crystal, symmetry, method, result
oxovanadium(V) phosphate, "P2₁/c, no. 14", r²SCAN shifted to the HSE06 gap, "n (λ = 589 nm, E nearly ⊥ bc) 2.11; principal refractive index at 589 nm (axis inclined 6° to c) 2.16; nb(589 nm) 2.17"
RbLiMo3O10, Pnma, r²SCAN shifted to the HSE06 gap, index of refraction for a-polarized light (589 nm) 2.09; nb(589 nm) 2.07; refractive index at 589 nm for light polarized along c 2.07
LiInVCl6, P-31c, r²SCAN+U shifted to the HSE06 gap, index of refraction at 589 nm for light polarized perpendicular to the c-axis 1.92; refractive index at 589 nm for light polarized along c 1.84
LiBa2Si3, Fddd, r²SCAN shifted to the HSE06 gap, index of refraction for a-polarized light (589 nm) 3.48; nb(589 nm) 3.23; refractive index at 589 nm for light polarized along c 3.54
sodium metaniobate (phase Q), -, r²SCAN shifted to the HSE06 gap, index of refraction for a-polarized light (589 nm) 2.25; nb(589 nm) 2.23; refractive index at 589 nm for light polarized along c 2.17
BiMnIn2S6, P21/m, r²SCAN+rVV10 shifted to the HSE06 gap, "refractive index n at 20° from [100] (λ = 589 nm) 2.83; principal refractive index at 589 nm (axis inclined 38° to c) 2.96; n (λ = 589 nm, E at 18° to b) 3.14"
CaSn₂S₃, "P3̄m1, no. 164", r²SCAN shifted to the HSE06 gap, index of refraction at 589 nm for light polarized perpendicular to the c-axis 4.20; refractive index at 589 nm for light polarized along c 3.85
lishizhenite (ZnFe₂(SO₄)₄·14H₂O), -, r²SCAN+U+rVV10 shifted to the HSE06 gap, "refractive index n at 46° from [100] (λ = 589 nm) 1.57; n (λ = 589 nm, E at 49° to b) 1.60; n (λ = 589 nm, E at 48° to b) 1.63"
In₇Se₁₀, "R32, no. 155", r²SCAN+rVV10 shifted to the HSE06 gap, index of refraction at 589 nm for light polarized perpendicular to the c-axis 2.84; refractive index at 589 nm for light polarized along c 2.91
Ra₂YWO₆, "R3̄m, no. 166", r²SCAN+U shifted to the HSE06 gap, index of refraction at 589 nm for light polarized perpendicular to the c-axis 2.00; refractive index at 589 nm for light polarized along c 2.03
RbNbOI4, C2, r²SCAN+rVV10 shifted to the HSE06 gap, nb(589 nm) 2.29; refractive index n at 3° from [100] (λ = 589 nm) 3.26; RI at 589 nm (close to the ab-plane normal) 3.09
GdCuOSe, "P4/nmm, no. 129", r²SCAN shifted to the HSE06 gap, index of refraction at 589 nm for light polarized perpendicular to the c-axis 2.88; refractive index at 589 nm for light polarized along c 2.74
NaHfO(AsO₄), "C2/c, no. 15", r²SCAN shifted to the HSE06 gap, "n (λ = 589 nm, E nearly ⊥ bc) 1.74; nb(589 nm) 1.77; principal refractive index at 589 nm (axis inclined 3° to c) 1.87"
RbSb₂(C₂O₄)F₅, "P2₁2₁2₁, no. 19", r²SCAN shifted to the HSE06 gap, index of refraction for a-polarized light (589 nm) 1.62; nb(589 nm) 1.65; refractive index at 589 nm for light polarized along c 1.75
PtSi₃P₂, "P1, no. 1", r²SCAN shifted to the HSE06 gap, "refractive index n at 48° from [100] (λ = 589 nm) 4.62; n (λ = 589 nm, E at 26° to b) 5.10; principal refractive index at 589 nm (axis inclined 26° to c) 5.43"
PaI₃Br, "C2/m, no. 12", r²SCAN+rVV10 shifted to the HSE06 gap, "principal refractive index at 589 nm (axis inclined 7° to c) 1.94; nb(589 nm) 2.01; n (λ = 589 nm, E nearly ⊥ bc) 2.18"
Li₃Tl₂RhO₆, "C2/m, no. 12", r²SCAN shifted to the HSE06 gap, "n(589 nm, E ⊥ ab) 2.29; index of refraction for a-polarized light (589 nm) 3.04; nb(589 nm) 3.24"
Ba3PbSn2O9, P-3m1, r²SCAN shifted to the HSE06 gap, index of refraction at 589 nm for light polarized perpendicular to the c-axis 2.29; refractive index at 589 nm for light polarized along c 2.28
ordered Rb₀.₈Li₀.₂I, "R3̄m, no. 166", r²SCAN shifted to the HSE06 gap+SOC, index of refraction at 589 nm for light polarized perpendicular to the c-axis 1.79; refractive index at 589 nm for light polarized along c 1.80
iron(II) ultraphosphate, "P1̄, no. 2", r²SCAN+U shifted to the HSE06 gap, "n (λ = 589 nm, E at 33° to b) 1.61; principal refractive index at 589 nm (axis inclined 19° to c) 1.62; refractive index n at 54° from [100] (λ = 589 nm) 1.63"
C₁₆H₂₈Cl₂Pt, "P1̄, no. 2", r²SCAN+rVV10 shifted to the HSE06 gap, "n (λ = 589 nm, E at 41° to b) 1.74; refractive index n at 44° from [100] (λ = 589 nm) 1.81; principal refractive index at 589 nm (axis inclined 38° to c) 1.87"
Na2Li2MnO4, C2/m, r²SCAN+U shifted to the HSE06 gap, refractive index n at 22° from [100] (λ = 589 nm) 1.92; nb(589 nm) 2.09; principal refractive index at 589 nm (axis inclined 60° to c) 2.11
Ra₂CdO₂Cl₂, "C2/m, no. 12", r²SCAN+rVV10 shifted to the HSE06 gap, principal refractive index at 589 nm (axis inclined 16° to c) 1.87; nb(589 nm) 1.88; refractive index n at 15° from [100] (λ = 589 nm) 1.89
Ba₂(C₂O₄)₂·7H₂O, "C2/c, no. 15", r²SCAN+rVV10 shifted to the HSE06 gap, nb(589 nm) 1.53; refractive index n at 27° from [100] (λ = 589 nm) 1.55; principal refractive index at 589 nm (axis inclined 50° to c) 1.69
Al₂SbSe₄, "P4/nnc, no. 126", r²SCAN+rVV10 shifted to the HSE06 gap, index of refraction at 589 nm for light polarized perpendicular to the c-axis 3.28; refractive index at 589 nm for light polarized along c 2.81
Lu2Ti2O5Se2, I4/mmm, r²SCAN shifted to the HSE06 gap, index of refraction at 589 nm for light polarized perpendicular to the c-axis 2.70; refractive index at 589 nm for light polarized along c 3.07
strontium dichromate, "P4₂/nmc, no. 137", r²SCAN shifted to the HSE06 gap, index of refraction at 589 nm for light polarized perpendicular to the c-axis 2.15; refractive index at 589 nm for light polarized along c 2.11
CsLuP₂O₇, "P2₁/c, no. 14", r²SCAN shifted to the HSE06 gap, refractive index n at 23° from [100] (λ = 589 nm) 1.60; nb(589 nm) 1.62; principal refractive index at 589 nm (axis inclined 37° to c) 1.62
InTiVCl6, C2/c, r²SCAN+U+rVV10 shifted to the HSE06 gap, nb(589 nm) 2.05; principal refractive index at 589 nm (axis inclined 26° to c) 2.11; refractive index n at 26° from [100] (λ = 589 nm) 2.22
SrLa₂Br₈, "C2/m, no. 12", r²SCAN+rVV10 shifted to the HSE06 gap, principal refractive index at 589 nm (axis inclined 38° to c) 1.93; refractive index n at 37° from [100] (λ = 589 nm) 1.99; nb(589 nm) 2.02
Li7N2H, R-3m, r²SCAN shifted to the HSE06 gap, index of refraction at 589 nm for light polarized perpendicular to the c-axis 2.31; refractive index at 589 nm for light polarized along c 2.34
BaBiSe3, C2/m, r²SCAN+rVV10 shifted to the HSE06 gap, nb(589 nm) 3.60; refractive index n at 34° from [100] (λ = 589 nm) 3.65; principal refractive index at 589 nm (axis inclined 12° to c) 3.96